Calculated properties

We ran DFT (r2SCAN) on Ta4WMoAg2 (Amm2) and found that its unit cell volume is 275.2 Å³ and its number of formula units Z is 2.
We ran DFT (r2SCAN) on monoclinic AuSrO2 (C2/m, No. 12) and found that its unit-cell volume (16 atoms) is 253.0 Å³.
We ran DFT-PBE on ilmenite-type NbLiO3 (R-3, No. 148) and found that its conventional cell volume (hexagonal axes, 30 atoms) is 343.3 Å³.
We ran DFT-PBEsol on tetragonal SrZrO3 (I4/mcm) and found that its cell volume (Z = 4) is 274.9 Å³ and its volume per atom is 13.74 Å³.
When monoclinic Pt3CoW2Ti2Si8 (C2/m, No. 12) is calculated with DFT (r2SCAN), the cell volume (32 atoms) is 458.8 Å³.
We ran optB88-vdW on CsCl-type RuSi (Pm-3m, No. 221) and found that its unit cell volume (2 atoms) is 25.72 Å³.
When trigonal BiAuO2 (P3m1, No. 156) is calculated with DFT-PBEsol, the unit cell volume (4 atoms) is 69.28 Å³.
When δ-HfN is calculated with revPBE, the cell volume V (8 atoms) is 94.82 Å³ and the volume per atom is 11.85 Å³.
We ran DFT (r2SCAN) on rhombohedral Au4Ag2MgLa (R-3m, No. 166) and found that its cell volume V (hexagonal axes) is 489.1 Å³ and its number of atoms in the cell is 24.
When monoclinic Cu4Si3 (P21/m, No. 11) is calculated with DFT (r2SCAN), the unit cell volume is 987.7 Å³ and the number of atoms in the cell is 70.
When monoclinic FeNaO2 (C2/m, No. 12) is calculated with SevenNet-l3i5 (machine-learned potential), the unit cell volume (8 atoms) is 87.99 Å³.
We ran DFT-PBEsol on orthorhombic Co5RhRu3 (Fmm2, No. 42) and found that its unit-cell volume (Z = 4) is 415.3 Å³ and its volume per atom is 11.54 Å³.
When orthorhombic InHgBa2 (Immm, No. 71) is calculated with hybrid DFT (HSE06), the cell volume V (Z = 2) is 305.9 Å³.
When KNbO3 (Pm-3m) is calculated with revTPSS, the unit-cell volume is 64.50 Å³ and the number of formula units Z is 1.
We ran PET-OMat-S (machine-learned potential) on tetragonal SnBe2GeAs4 (I-4, No. 82) and found that its cell volume V is 345.0 Å³, its number of formula units Z is 2 and its volume per atom is 21.56 Å³.
We ran DFT-PBE on A15 GaV3 and found that its unit cell volume (8 atoms) is 109.5 Å³.
When orthorhombic Sn8AgCu (C222, No. 21) is calculated with MACE-MPA-0 (machine-learned potential), the unit cell volume is 510.5 Å³, the number of formula units Z is 2 and the volume per atom is 25.52 Å³.
When Mg2CdZnSeS3 (Pm) is calculated with OFR2, the unit-cell volume is 183.2 Å³ and the number of formula units Z is 1.
We ran rigid-ion Morse (force field) on orthorhombic ZrGe3O8 (C222, No. 21) and found that its unit cell volume is 269.7 Å³ and its number of formula units Z is 2.
When cubic CsGeI3 (Pm-3m, No. 221) is calculated with DFT-PBEsol, the cell volume V is 198.8 Å³ and the number of atoms in the cell is 5.
When rhombohedral VSc3O6 (R-3, No. 148) is calculated with hybrid DFT (HSE06), the cell volume V (hexagonal axes, 60 atoms) is 686.4 Å³.
We ran DFT (r2SCAN) on tetragonal TaCrSr2O6 (I4/m, No. 87) and found that its conventional cell volume is 245.0 Å³ and its number of formula units Z is 2.
When trigonal Ge3SeTe2 (P-3m1, No. 164) is calculated with DFT (r2SCAN), the volume of the unit cell is 150.3 Å³ and the number of atoms in the cell is 6.
We ran DFT (LDA) on tetragonal Ca2MgNBi (P4/mmm, No. 123) and found that its unit cell volume is 100.4 Å³, its number of formula units Z is 1 and its volume per atom is 20.08 Å³.